First-principles data

Formula  Space group  Method  Result
CrCm2N4  Pnma  DFT (r2SCAN)  Cm spin moment magnitude (with SOC) 6.16 Bohr magnetons
ScTiIrO6  P-31c  DFT (r2SCAN)  magnitude of the Ir spin magnetic moment with spin-orbit coupling 0.66 Bohr magnetons
MgPuF5  C2/c  DFT (r2SCAN)  magnitude of the Pu spin magnetic moment with spin-orbit coupling 4.19 Bohr magnetons
Rb2PtF8  C2/m  DFT (r2SCAN)  magnitude of the Pt spin magnetic moment with spin-orbit coupling 0.26 Bohr magnetons
Ag3ReI2Cl6  C2/m  r2SCAN+rVV10  magnitude of the Re spin magnetic moment with spin-orbit coupling 1.41 Bohr magnetons; net spin moment with SOC 1.97 μB per formula unit
La2NiPtO6  P2_1/c  r2SCAN+U  magnitude of the Ni spin magnetic moment with spin-orbit coupling 1.67 Bohr magnetons
Fe5IrPt2  I4/mmm  DFT (r2SCAN)  magnitude of the Ir spin magnetic moment with spin-orbit coupling 0.83 Bohr magnetons; magnitude of the Pt spin magnetic moment with spin-orbit coupling 0.45 Bohr magnetons; net spin moment with SOC 17.18 μB per formula unit
CePaN2Se  I4mm  DFT (r2SCAN)  magnitude of the Ce spin magnetic moment with spin-orbit coupling 0.73 Bohr magnetons; net spin moment with SOC 0.96 μB per formula unit
NiPt2Zn  Cmmm  DFT (r2SCAN)  magnitude of the Ni spin magnetic moment with spin-orbit coupling 0.87 Bohr magnetons; magnitude of the Pt spin magnetic moment with spin-orbit coupling 0.17 Bohr magnetons; net spin moment with SOC 1.11 μB per formula unit
Ra2YbSnO6  Fm-3m  DFT (r2SCAN)  magnitude of the Yb spin magnetic moment with spin-orbit coupling 1.01 Bohr magnetons
NiTe4O12  P1  r2SCAN+U  magnitude of the Ni spin magnetic moment with spin-orbit coupling 1.67 Bohr magnetons; net spin moment with SOC 2.00 μB per formula unit
Ca3Fe2Sn7  Cmmm  DFT (r2SCAN)  magnitude of the Fe spin magnetic moment with spin-orbit coupling 2.50 Bohr magnetons
CsLiPuS3  P2_1/m  r2SCAN+rVV10  magnitude of the Pu spin magnetic moment with spin-orbit coupling 3.78 Bohr magnetons; net spin moment with SOC 3.86 μB per formula unit
BaUO3  Imma  r2SCAN+U  magnitude of the U spin magnetic moment with spin-orbit coupling 1.57 Bohr magnetons
NaCu2AcF8  I422  r2SCAN+U  magnitude of the Cu spin magnetic moment with spin-orbit coupling 0.79 Bohr magnetons
Sr2CuWO6  C2/m  DFT (r2SCAN)  magnitude of the Cu spin magnetic moment with spin-orbit coupling 0.68 Bohr magnetons
Eu2AmMoO6  P-1  r2SCAN+U  magnitude of the Eu spin magnetic moment with spin-orbit coupling 6.42 Bohr magnetons; magnitude of the Am spin magnetic moment with spin-orbit coupling 4.89 Bohr magnetons; magnitude of the Mo spin magnetic moment with spin-orbit coupling 1.21 Bohr magnetons; net spin moment with SOC 20.78 μB per formula unit
ZnNiPuO6  C2/c  r2SCAN+U  magnitude of the Ni spin magnetic moment with spin-orbit coupling 0.99 Bohr magnetons; magnitude of the Pu spin magnetic moment with spin-orbit coupling 1.07 Bohr magnetons
Sr2CoIr  R3m  r2SCAN+rVV10  magnitude of the Co spin magnetic moment with spin-orbit coupling 1.59 Bohr magnetons; magnitude of the Ir spin magnetic moment with spin-orbit coupling 0.41 Bohr magnetons
NiRu4Ir7  P-1  DFT (r2SCAN)  magnitude of the Ni spin magnetic moment with spin-orbit coupling 0.00 Bohr magnetons
Gd3AcV4O16  C222  DFT (r2SCAN)  magnitude of the Gd spin magnetic moment with spin-orbit coupling 6.85 Bohr magnetons; net spin moment with SOC 6.97 μB per formula unit
Li8NpS6  R-3  DFT (r2SCAN)  magnitude of the Np spin magnetic moment with spin-orbit coupling 2.78 Bohr magnetons; net spin moment with SOC 2.87 μB per formula unit
CoPd2Pt  P4/mmm  DFT (r2SCAN)  magnitude of the Co spin magnetic moment with spin-orbit coupling 2.26 Bohr magnetons; magnitude of the Pd spin magnetic moment with spin-orbit coupling 0.33 Bohr magnetons; net spin moment with SOC 2.88 μB per formula unit
CaLaCrSnO6  Pc  r2SCAN+U  magnitude of the Cr spin magnetic moment with spin-orbit coupling 2.43 Bohr magnetons; net spin moment with SOC 3.00 μB per formula unit